First-principles data

| crystal | space group | system | method | remark | result |
|---|---|---|---|---|---|
| RbNbTeO$_{6}$ | Imma, no. 74 | - | r2SCAN | - | bulk over shear modulus 1.38; longitudinal sound speed 7.06 km/s; transverse sound speed 4.29 km/s; mean sound speed 4.74 km/s; Debye temperature 570 K; minimum lattice thermal conductivity 1.4 W/(m K) |
| Hf$_{2}$Sn | I4/mmm, no. 139 | (001) facet, 19.2 Å film | r²SCAN+rVV10 | doubtful: it includes the strain energy of another functional's geometry | surface energy 3.02 J/m2 |
| CsEr$_{2}$Cu$_{3}$Se$_{5}$ | Cmcm, no. 63 | - | r2SCAN | - | distance to the next valence band 0.00 eV |
| a-Te$_{38.4}$Se$_{24.6}$Sb$_{19}$Si$_{18}$ | - | - | HSE06 | a learned potential made the glass | theoretical gap without tail states 1.869 eV |
| Zr$_{3}$Fe$_{2}$Co | P4/mmm, no. 123 | - | r2SCAN | - | field gradient Vzz (Fe) -0.03 ×10²¹ V/m²; field gradient Vzz (Co) -0.63 ×10²¹ V/m²; field gradient's asymmetry (Co) 0.00; quadrupole coupling size (Co) 6.42 MHz; highest NQR line (Co) 1.38 MHz |
| CdPbBr$_{6}$ | R$\bar{3}$, no. 148 | - | SevenNet-l3i5 (machine-learned potential) | - | elastic constant C44 8.66 GPa; Poisson's ratio (Hill average) 0.312; longitudinal speed of sound in a polycrystal 1.944 km/s; transverse speed of sound in a polycrystal 1.017 km/s; elastic Debye temperature 106.4 K |
| YAg$_{3}$Sc$_{2}$Te$_{6}$ | C2/m, no. 12 | - | r²SCAN+rVV10 | - | electron mass (at 14° from [101]) 0.64 m_e; electron mass (at 14° from [10−1]) 0.85 m_e; electron mass (along b) 0.88 m_e |
| Li2CaMgAl2N4 | Pc | - | r2SCAN | - | density 2.93 g/cm³; energy above competing phases 42 meV/atom; cohesive energy 4.47 eV/atom |
| P4mm BaTiO$_{3}$ (100) covered by F$\bar{4}$3m CuI (110) | - | - | r²SCAN+rVV10 | - | work of separation 0.549 J/m²; shortest distance across 1.88 Å; interface dipole 0.791 eV |
| Ca$_{3}$(BO$_{3}$)$_{2}$ (calcium orthoborate) | Pnnm, no. 58 | - | r2SCAN | - | field gradient Vzz (B) 2.74 ×10²¹ V/m²; field gradient's asymmetry (B) 0.05; quadrupole coupling size (B) 2.69 MHz; highest NQR line (B) 1.35 MHz |
| GdNiO$_{2}$ | C2/m, no. 12 | - | r²SCAN+U | - | magnetic moment 0.00 μB/atom |
| La$_{2}$Pt$_{3}$GeSi$_{4}$ | P$\bar{4}$m2, no. 115 | - | r2SCAN | - | nearest neighbours (Pt–Si) 2.43 Å; nearest neighbours (Ge–Si) 2.54 Å; nearest neighbours (La–Si) 3.25 Å |
| Nb$_{2}$PTe$_{2}$ | R$\bar{3}$m, no. 166 | - | r²SCAN+rVV10 | - | field gradient Vzz (Te) -15.9 ×10²¹ V/m²; field gradient's asymmetry (Te) 0.00 |
| Cr(BF$_{4}$)F | C2/c, no. 15 | - | r²SCAN+U | - | magnetic moment 0.57 μB/atom |
| ZrSiS (zirconium silicon sulfide) | P4/nmm, no. 129 | -2% biaxial strain in the (110) plane | PET-OMat-S+D3(BJ) (machine-learned potential) | - | energy relative to the unstrained cell 14.15 meV/atom; mean in-plane stress, positive in tension -7.270 GPa |
| HfIn$_{2}$ | Cmmm, no. 65 | (010) facet, 13.5 Å film | r²SCAN+SOC | - | density of states within about 0.2 eV of the Fermi level 0.357 states/eV per atom |
| ScAu$_{5}$ | C2/m, no. 12 | - | r2SCAN | - | mean Bader charge (Sc) 1.74 e; mean Bader charge (Au) -0.35 e |
| BeCN2 | I-42d | - | GLLB-SC | doubtful: the differences between the cells may be largely numerical noise or rounding | electron effective mass 0.97 m_e |
| YOF (yttrium oxyfluoride) | P2$_{1}$/c, no. 14 | O vacancy | HSE06 | further charges may be stable | transition level above valence band (+2/+1) 3.40 eV; transition level below conduction band (+2/+1) 3.26 eV; transition level above valence band (+1/0) 4.41 eV; transition level below conduction band (+1/0) 2.25 eV; transition level above valence band (0/-1) 6.23 eV; transition level below conduction band (0/-1) 0.43 eV |
| W$_{5}$Ag | Cmmm, no. 65 | +2% biaxial strain in the (001) plane | HSE06 | - | theoretical band gap 0.00 eV |
| Ge$_{2}$Te$_{3}$ | P$\bar{3}$1m, no. 162 | - | Boltzmann transport at a constant relaxation time (r²SCAN's bands fitted to HSE06's, with spin-orbit coupling) | - | conductivity mass with 10²¹ holes per cm³ at 600 K 0.94 mₑ; Seebeck coefficient with 10²¹ holes per cm³ at 600 K from the bands alone 97 μV/K; ratio of the best axis's peak power factor with electrons at 600 K to the worst axis's at that doping 1.3; ratio of the best axis's peak power factor with holes at 600 K to the worst axis's at that doping 1.7; complexity factor with 10²¹ electrons per cm³ at 600 K 2.8; complexity factor with 10²¹ holes per cm³ at 600 K 2.5 |
| CoPdPt$_{4}$ | P4/mmm, no. 123 | - | r2SCAN | - | nearest neighbours (Co–Pt) 2.63 Å; nearest neighbours (Pd–Pd) 2.73 Å; nearest neighbours (Pt–Pt) 2.73 Å |
| MnPd6Sb2 | C2/m | - | r2SCAN | metallic, and in good metals electrons carry most of the heat | bulk over shear modulus 4.09; longitudinal sound speed 4.17 km/s; transverse sound speed 1.79 km/s; mean sound speed 2.02 km/s; Debye temperature 237 K; minimum lattice thermal conductivity 0.67 W/(m K) |
| Ca$_{2}$Mg$_{4}$Zn | R$\bar{3}$m, no. 166 | - | r2SCAN | - | states at the Fermi level 0.47 per eV per atom |